DFT results

With r2SCAN meta-GGA, we obtain for K2Na2SnO4 [C2/m] a volume of the unit cell (18 atoms) of 286.0 Å³. With BEEF-vdW, we obtain for tetragonal La4SnPb3O4 [I4mm] a volume of the unit cell of 595.0 Å³, a number of atoms in the cell of 24 and a volume per atom of 24.79 Å³. With MS-PBEl, we obtain for tetragonal TiCdGa2 [P4/mmm] a volume of the unit cell of 66.92 Å³ and a number of atoms in the cell of 4. Calculations on Ag2Sn3GeAs6 [P1] with HSE06 hybrid DFT yield a volume of the unit cell of 321.4 Å³ and a number of formula units Z of 1. Calculations on Sr2Mg5Ga3 [Amm2] with PET-MAD-S 1.6 (machine-learned potential) yield a volume of the unit cell (Z = 2) of 507.8 Å³ and a volume per atom of 25.39 Å³. Calculations on Zn7Se4S2Te [Cm] with Stillinger-Weber (force field) yield a volume of the unit cell (28 atoms) of 639.8 Å³. With r²SCAN+rVV10, we obtain for monoclinic SnP2Se6 [C2] a volume of the unit cell (18 atoms) of 476.6 Å³ and a volume per atom of 26.48 Å³. With vdW-DF3-opt1, we obtain for Sn2GeS6 [P-3m1] a volume of the unit cell (9 atoms) of 194.0 Å³. Calculations on C15 SrPt2 with PET-OMAD-S (machine-learned potential) yield a volume of the unit cell (Z = 8) of 465.8 Å³ and a volume per atom of 19.41 Å³. Calculations on hexagonal close-packed Y with AM05 yield a volume of the unit cell (2 atoms) of 63.25 Å³. With r2SCAN meta-GGA, we obtain for monoclinic Al5As3Se3 [Cm] a volume of the unit cell (22 atoms) of 524.9 Å³. Calculations on trigonal SrNbSbO6 [P312] with PET-OMat-S+D3(BJ) (machine-learned potential) yield a volume of the unit cell (Z = 1) of 132.5 Å³ and a volume per atom of 14.73 Å³. Calculations on orthorhombic As2S2Se [Pnnm] with r2SCAN meta-GGA yield a volume of the unit cell (10 atoms) of 233.1 Å³. Calculations on orthorhombic Nb2Sn3Ge [Fdd2] with r2SCAN meta-GGA yield a volume of the unit cell (48 atoms) of 1028 Å³. Calculations on rhombohedral ZnCoTi(PO4)3 [R3c] with r²SCAN+U yield a volume of the unit cell (hexagonal axes, Z = 6) of 1290 Å³. With r2SCAN meta-GGA, we obtain for triclinic Sn3SiO4(PO4)2 [P1] a volume of the unit cell of 487.8 Å³ and a number of formula units Z of 2. Calculations on orthorhombic In2GaSb3 [Imm2] with DFT (PBEsol) yield a volume of the unit cell of 390.4 Å³ and a number of formula units Z of 2. Calculations on Mg2Ru2P [P4/mbm] with HSE06 hybrid DFT yield a volume of the unit cell of 154.3 Å³ and a number of formula units Z of 2. With PET-OMat-S (machine-learned potential), we obtain for ω-Zr [P6/mmm] a volume of the unit cell of 69.50 Å³, a number of atoms in the cell of 3 and a volume per atom of 23.17 Å³. Calculations on tetragonal TlInSe2 with r²SCAN+rVV10 yield a volume of the unit cell (16 atoms) of 447.0 Å³. Calculations on Cu2ZnO4 [I41/amd] with r2SCAN meta-GGA yield a volume of the unit cell (28 atoms) of 305.8 Å³ and a volume per atom of 10.92 Å³. Calculations on Ga3PAsSb [Cm] with SevenNet-0 (machine-learned potential) yield a volume of the unit cell of 292.0 Å³ and a number of formula units Z of 2. With r2SCAN meta-GGA, we obtain for monoclinic Cu2CdSnSeS3 [Cm] a volume of the unit cell (16 atoms) of 351.4 Å³. With DFT (PBEsol), we obtain for antifluorite K2Se a volume of the unit cell of 440.9 Å³, a number of formula units Z of 4 and a volume per atom of 36.74 Å³. With r²SCAN+rVV10, we obtain for HfO(CO3) [P21/c] a volume of the unit cell (Z = 4) of 288.5 Å³. With r2SCAN meta-GGA, we obtain for tetragonal Ir2MnSi [I4/mmm] a volume of the unit cell of 107.0 Å³, a number of atoms in the cell of 8 and a volume per atom of 13.37 Å³. Calculations on coloradoite (HgTe) with revTPSS yield a volume of the unit cell (Z = 4) of 284.9 Å³. Calculations on tetragonal Au2CdI4 [I-42m] with DFT (PBEsol) yield a volume of the unit cell of 490.2 Å³ and a number of formula units Z of 2. Calculations on rock salt NpTe with PET-OMat-S (machine-learned potential) yield a volume of the unit cell (Z = 4) of 241.7 Å³. With r²SCAN+D4, we obtain for paraelectric thiourea (CH4N2S) a volume of the unit cell of 338.0 Å³ and a number of atoms in the cell of 32. Calculations on monoclinic Ag2Al2Te3S [C2] with r2SCAN meta-GGA yield a volume of the unit cell of 448.6 Å³ and a number of formula units Z of 2. Calculations on Y8AsTe4S3 [R-3m] with r²SCAN+rVV10 yield a volume of the unit cell (hexagonal axes) of 1212 Å³, a number of atoms in the cell of 48 and a volume per atom of 25.26 Å³.